| Crystal | Symmetry | System | Theory | Remark | Result |
|---|---|---|---|---|---|
| Na3Tm2InSe6 | C2/m | - | r2SCAN+rVV10 with HSE06 band edges | - | p-type pinning level above the valence band edge 0.27 eV; n-type pinning energy below the conduction band minimum 0.35 eV |
| V2CoNiIr2Al2 | P-4m2 | - | r2SCAN | - | density of states at the Fermi level 0.52 per eV per atom |
| Sr4Mg4SnSb3 | Pm | - | LDA | doubtful: it includes the strain energy of another functional's geometry | ΔEf -0.74 eV atom⁻¹ |
| manganese antimonide (10-10)/platinum(II) sulfide (101) stack | - | - | r2SCAN+rVV10 | this method failed a lab check: work of separation | work per unit area to separate the interface into two free surfaces 1.20 J/m^2 |
| In2GaAlP4 | Pc | neutral missing P atom (v_P) (next to 1 Al, 2 Ga and 1 In), 32-atom supercell, elemental reference states | r2SCAN | - | defect formation energy 3.49 eV |
| Ni3Cu2Zn4 | C2/m | - | r2SCAN | - | real part of the dielectric function at 633 nm -7.9; imaginary part of the dielectric function at 633 nm 13 |
| TlAgNpS3 | Cmcm | - | r2SCAN | - | ΔEf -1.15 eV atom⁻¹ |
| SrCaGe (001)/RbTbSe2 (11-20) stack | - | - | r2SCAN+rVV10 | - | work per unit area to separate the interface into two free surfaces 0.67 J/m^2; smallest cross-interface atomic separation 2.97 angstrom; interface dipole potential -0.04 eV |